Formula	Symmetry	Method	CP (r²SCAN, T = 300 K) [J/(mol K)]
trigonal Ge1 O6 Te1 Zn1	P312	r2SCAN, quasi-harmonic to first order, at constant pressure, with the electrons' part, if any	162.9
ZnSc2S4 thiospinel	-	r2SCAN, quasi-harmonic to first order, at constant pressure, with the electrons' part, if any	158.9
hexagonal La1 O6 Sb1 Si1	P-6c2	r2SCAN, quasi-harmonic to first order, at constant pressure, with the electrons' part, if any	158.4
orthorhombic B2 C6 Ca1	Fmm2	r2SCAN, quasi-harmonic to first order, at constant pressure, with the electrons' part, if any	99.9
orthorhombic Li1 Ni3	Imm2	r2SCAN, quasi-harmonic to first order, at constant pressure, with the electrons' part, if any	90.8
orthorhombic Al4 Bi2 O9	Pbam	r2SCAN, quasi-harmonic to first order, at constant pressure, with the electrons' part, if any	266
orthorhombic As2 Mn1 Sr2	Ibam	r2SCAN+rVV10, quasi-harmonic to first order, at constant pressure, with the electrons' part, if any	122.0
orthorhombic Li2 Ni5 O8 Ti1	Immm	r2SCAN, quasi-harmonic to first order, at constant pressure, with the electrons' part, if any	323